With r2SCAN, we obtain for the Mn-Fe-In compound Mn₂Fe₃In₃ (space group Immm) a conventional cell volume (16 atoms) of 259.2 Å³. With r2SCANh, we obtain for chalcopyrite InAgTe₂ a volume of the conventional unit cell of 542.9 Å³ and a number of formula units Z of 4. Calculations on rutile TiO₂ with SevenNet-0 (machine-learned potential) yield a unit cell volume (Z = 2) of 64.21 Å³. With HSE06, we obtain for Ga6PNSb4 (space group C222) a volume of the unit cell of 570.3 Å³ and a number of formula units Z of 2. With MACE-MPA-0+D3(BJ) (machine-learned potential), we obtain for VAsO₅ (space group P1̄) (remark: doubtful: it relaxed to a cell whose proportions differ from the given one's by over 8%) a unit cell volume (Z = 2) of 224.0 Å³. With r2SCAN, we obtain for PtAu2O5 (space group P2/m) a unit cell volume (8 atoms) of 105.6 Å³ and a volume per atom of 13.20 Å³. With MACE-MPA-0 (machine-learned potential), we obtain for anhydrite-type NaO₄Cl a unit cell volume of 350.2 Å³ and a number of formula units Z of 4. With LDA, we obtain for PbSb2O6-type SrSb₂O₆ (space group P3̄1m) a volume of the conventional unit cell of 129.7 Å³ and a number of atoms in the cell of 9. Calculations on rubidium oxide (RbO) (space group Cmce) with r2SCAN+D3(BJ)-ATM yield a cell volume V (16 atoms) of 347.6 Å³. With PBE, we obtain for SiSn (space group Imm2) a conventional cell volume of 335.1 Å³ and a number of formula units Z of 6. With PBE, we obtain for NbSi₂C₃ (space group Cmc2₁) a cell volume V of 275.3 Å³, a number of formula units Z of 4 and a volume per atom of 11.47 Å³. With LDA, we obtain for Ni a unit-cell volume of 40.11 Å³ and a number of atoms in the cell of 4.